Computed values

| Formula | Space group | System | Method | Density of states within about 0.2 eV of the Fermi level [states/eV per atom] |
|---|---|---|---|---|
| Zr4B2SnGe | P-6m2 | on the lattice of Nb4B2SnGe | r2SCAN | 0.380 |